Calculated properties

Compound; Symmetry; System; Functional; Remark; Result
Mn3Co; I4/mmm; (100) surface, 6.9 Å film; DFT (PBEsol); doubtful; "mean nearest-neighbour distance 2.341 Å; slab thickness between the outermost nuclei 6.272 Å; minimum nearest-neighbour distance 2.294 Å"
ordered Cd₀.₂Zn₀.₈O; I4/mmm, No. 139; -; SevenNet-0 (machine-learned potential); -; "isotropic shear modulus μ (Hill approximation) 45.17 GPa; Young's modulus (Voigt–Reuss–Hill average) 124.3 GPa; elastic stiffness coefficient c11 236.1 GPa; elastic stiffness coefficient c12 116.1 GPa; elastic stiffness coefficient c13 145.6 GPa; elastic stiffness coefficient c33 220.8 GPa"